First-principles data

[r2SCAN+rVV10] Rb2AuHCl6 in I4/mmm: EFG V_zz (Rb) = 0.31 ×10²¹ V/m², asymmetry parameter of the electric field gradient at Rb = 0.00, absolute value of eQV_zz/h at the rubidium nucleus = 0.995 MHz, highest NQR transition frequency for Rb = 0.498 MHz, EFG V_zz (H) = 0.46 ×10²¹ V/m², asymmetry parameter of the electric field gradient at H = 0.00
[r²SCAN] ScMgIrPd in P4mm, no. 99: EFG V_zz (Sc) = 1.29 ×10²¹ V/m², asymmetry parameter of the electric field gradient at Sc = 0.00, absolute value of eQV_zz/h at the scandium nucleus = 6.86 MHz, highest NQR transition frequency for Sc = 1.47 MHz, EFG V_zz (Mg) = 0.20 ×10²¹ V/m², asymmetry parameter of the electric field gradient at Mg = 0.00
[r2SCAN+rVV10] ZnGaAlTe2Se2 in P1: EFG V_zz (Zn) = 0.50 ×10²¹ V/m², asymmetry parameter of the electric field gradient at Zn = 0.29, absolute value of eQV_zz/h at the zinc nucleus = 1.49 MHz, highest NQR transition frequency for Zn = 0.438 MHz, EFG V_zz (Ga) = -0.45 ×10²¹ V/m², asymmetry parameter of the electric field gradient at Ga = 0.16
[r²SCAN] ScRh4CuIn2 in P4/mmm, no. 123: EFG V_zz (Cu) = 0.65 ×10²¹ V/m², asymmetry parameter of the electric field gradient at Cu = 0.00, absolute value of eQV_zz/h at the copper nucleus = 3.45 MHz, highest NQR transition frequency for Cu = 1.72 MHz
[r2SCAN+rVV10] Cs6CdCl8 in Fm-3m, no. 225: EFG V_zz (Cs) = 8.35 ×10²¹ V/m², asymmetry parameter of the electric field gradient at Cs = 0.65, absolute value of eQV_zz/h at the cesium nucleus = 0.692 MHz, highest NQR transition frequency for Cs = 0.142 MHz, EFG V_zz (Cd) = 0.00 ×10²¹ V/m²
[r²SCAN] BaLaCu2Si2 in P-3m1, no. 164: EFG V_zz (Si) = -1.40 ×10²¹ V/m², asymmetry parameter of the electric field gradient at Si = 0.00
[r²SCAN] In2AsSe in R-3m, no. 166: EFG V_zz (In) = 2.28 ×10²¹ V/m², asymmetry parameter of the electric field gradient at In = 0.00, absolute value of eQV_zz/h at the indium nucleus = 42.6 MHz, highest NQR transition frequency for In = 7.10 MHz, EFG V_zz (As) = 0.97 ×10²¹ V/m², asymmetry parameter of the electric field gradient at As = 0.00
[r2SCAN+U] MnTi2NbO8 in Cmmm, no. 65: EFG V_zz (Mn) = -7.93 ×10²¹ V/m², asymmetry parameter of the electric field gradient at Mn = 0.28, absolute value of eQV_zz/h at the manganese nucleus = 63.3 MHz, highest NQR transition frequency for Mn = 18.7 MHz, EFG V_zz (Ti) = -3.43 ×10²¹ V/m², asymmetry parameter of the electric field gradient at Ti = 0.86